Simulation summary

DFT-r2SCAN run on rubidium niobate (RbNbO₃) [I4/m] finished: cell volume (Z = 8) = 1072 Å³